Computed values

Within r²SCAN, ordered Sr0.8Ca0.2Au (P4/mmm, tetragonal) is found to have a cell volume per atom of 26.8 A^3/atom.
Within r²SCAN, Ba2CaB6O12 (R-3c, rhombohedral) is found to have a shear modulus G of 21.3 GPa, an E of 56.6 GPa, a Poisson's ratio of 0.33, a density of 3.61 g/cm3, a hydrostatic bulk modulus of 48.4 GPa and an elastic anisotropy index Aᵁ of 7.8.
Sr2CaAl2As4 (C2/m, monoclinic) was studied in r2SCAN+rVV10, where its density of states effective mass for electrons equals 0.46 mₑ, its effective conduction band density of states (300 K) equals 7.8e+18 per cm³, its CB1–CB2 separation equals 1.06 eV, its hole effective mass equals 0.57 mₑ, its hole DOS effective mass equals 1.1 mₑ and its hole effective density of states (Nv) at room temperature equals 2.7e+19 per cm³.
Within r2SCAN with HSE06 band edges, Li on Sr's site in BaSr2O3 (P-3m1) (remark: further charges may be stable) is found to have a free-to-bound emission linewidth at room temperature (electron capture in charge state 0) of 0.55 eV.